CuZrS3 in P2_1/m / DFT-r2SCAN / magnetization M: 0.00 Bohr magnetons per atom
bixbyite indium sesquioxide, germanium–nitrogen complex (Ge_In–N_O) / DFT-HSE06 (remark: shallow levels aren't counted) / minimum stable charge: 0 e